DFT results

RuNa3H7 (space group P42/mnm) was studied in HSE06 hybrid DFT, where its calculated band gap equals 4.0 eV.
Within M05, YCsTe2 (space group R3m) (with the lattice vectors of CsBiTe2) is found to have a calculated band gap of 3.2 eV.
Within HSE06 hybrid DFT, C12H15ClN2OS (space group P-1) is found to have a calculated band gap of 4.4 eV.
Within HSE06 hybrid DFT, Al3NP2 (space group P63mc) is found to have a calculated band gap of 0.9 eV.
Within HSE06 hybrid DFT, AmOI (space group P4/nmm) is found to have a calculated band gap of 2.1 eV.
Pt3TeSOSe3 (space group Cm) was studied in r2SCAN meta-GGA, where its calculated band gap equals 0.2 eV.
Within HSE03, TiZrSi3 (space group Cmmm) is found to have a calculated band gap of 0.0 eV.
Within r2SCAN meta-GGA, GaV4C2 (space group P63/mmc) is found to have a calculated band gap of 0.0 eV.
In2STe2 (space group Imm2) was studied in HSE06 hybrid DFT, where its calculated band gap equals 1.9 eV.
Within HSE06 hybrid DFT, CaSn(SO4)2 (space group P-3m1) is found to have a calculated band gap of 4.8 eV.
K5AuAs2 (space group R-3m) was studied in HSE06 hybrid DFT, where its calculated band gap equals 1.3 eV.
dibarium germanate (Ba2GeO4) (space group P21/m) was studied in r2SCAN meta-GGA, where its calculated band gap equals 4.6 eV.
Within HSE06 hybrid DFT, Pr3CCl5 (space group C2/c) (remark: 4f levels left out) is found to have a calculated band gap of 3.1 eV.
Within HSE12s, Sn2Al2AgLiSe8 (space group Imm2) is found to have a calculated band gap of 0.8 eV.
Within GW (G₀W₀@r2SCAN), Al4ZnON4 (space group P63mc) is found to have a calculated band gap of 5.3 eV.
KCu2Se2O10H2 (space group C2/m) was studied in HSE06 hybrid DFT, where its calculated band gap equals 1.5 eV.